rhombohedral Sb2TeS2 (space group R-3m, no. 166) by r2SCAN+rVV10 and r2SCAN -> total infrared intensity 7283 km/mol, highest polar longitudinal frequency 241 cm-1